Computed values

- Ba2VO4 [P21/c]: r2SCAN+U (remark: not an altermagnet) current spin polarization along the optimal direction 0.00 %, maximum altermagnetic splitting ΔE_max 0.00 eV, average altermagnetic spin splitting 0.000 eV